monoclinic KZrHP2O8 (space group P2/c), K_i
functional: r²SCAN with HSE06 band edges
remark: further charges may be stable
(0/1+) CTL above the VBM: 4.80 eV
(0/1+) CTL below the CBM: 1.37 eV

monoclinic GaIn2BiS6 (space group P2_1/m), Vac_Ga
functional: r²SCAN+rVV10 with HSE06 band edges
remark: further charges may be stable
(1+/3+) CTL above the VBM: 0.89 eV
(1+/3+) CTL below the CBM: 1.83 eV
(1-/1+) CTL above the VBM: 1.35 eV
(1-/1+) CTL below the CBM: 1.36 eV
(3-/1-) CTL above the VBM: 1.58 eV
(3-/1-) CTL below the CBM: 1.14 eV

rhombohedral Y6TeO12 (space group R-3), Mg_Y
functional: HSE06
(1-/1+) CTL above the VBM: 1.26 eV
(1-/1+) CTL below the CBM: 3.49 eV

KGeH3 (space group P21/m), H vacancy
functional: HSE06
remark: From another starting structure this defect rearranged the whole cell, so a lower form exists, its energies are upper limits, and its levels may be wrong
(0/1+) CTL above the VBM: 0.93 eV
(0/1+) CTL below the CBM: 2.18 eV
(1-/0) CTL above the VBM: 2.25 eV
(1-/0) CTL below the CBM: 0.86 eV